Computed values

Calculations on Al2RhO5 (space group Pnnm) with r²SCAN yield a formation enthalpy of -2.3 eV atom⁻¹.
With r²SCAN, we obtain for CaAu4Ge (space group Pmma) a Vzz at the Ca nucleus of -1.29 ×10²¹ V/m², an asymmetry parameter η of the Ca EFG tensor of 0.58, a size of the Ca NMR quadrupolar coupling CQ of 1.27 MHz, a highest Ca NQR frequency of 0.262 MHz and a Vzz at the Ge nucleus of 9.74 ×10²¹ V/m².
Calculations on Mg2Ag5Al5 (space group Pmmm) with r²SCAN yield an ωp of 5.09 eV, an rms electron group velocity at EF of 7.99 ×10⁵ m/s, a product of resistivity and mean free path of 16.6 ×10⁻¹⁶ Ω m², an ωp,min of 4.64 eV, a ħω_p (max) of 5.62 eV and a ρλ product along the best axis of 14.3 ×10⁻¹⁶ Ω m².
Calculations on Pb4SSe2Te (space group Imma) (Imma order with 62% unlike pairs) with PET-OMAD-S (machine-learned potential) yield a K0 of 48 GPa.
With HSE06+SOC, we obtain for valence-band holes in AgBiSnS3 (space group P21/m) a thermopower S with 1e+18 carriers/cm³ at 900 K of 657 uV/K, a thermopower S with 1e+19 carriers/cm³ at 900 K of 479 uV/K, a thermopower S with 1e+20 carriers/cm³ at 900 K of 286 uV/K and a thermopower S with 1e+21 carriers/cm³ at 900 K of 117 uV/K.
With r²SCAN, we obtain for Y4RuAu (space group C2/c) a K0 of 60 GPa.
Calculations on La7Y5 (space group C2/m) with r²SCAN yield a normalized volume derivative of the magnetic moment, (V/M)(dM/dV) of 2.00 and a bulk modulus of elasticity of 29.4 GPa.
With r2SCAN+rVV10 with HSE06 band edges, we obtain for GaN(111)A (F-43m) grown on Ca2SnO4(010) (Pbam) a valence-band offset (GaN minus Ca2SnO4) of 1.13 eV and a conduction-band offset (GaN minus Ca2SnO4) of -0.336 eV.